DFT results

Ga4MnMgSe8 (space group P-4, #81) by r²SCAN+rVV10 → constant-volume heat capacity at 50 K 115 J/(mol K), constant-volume heat capacity at 100 K 221 J/(mol K), constant-volume heat capacity at 200 K 304 J/(mol K), constant-volume heat capacity at 298 K 328 J/(mol K), constant-volume heat capacity at 600 K 343 J/(mol K), constant-volume heat capacity at 1000 K 347 J/(mol K)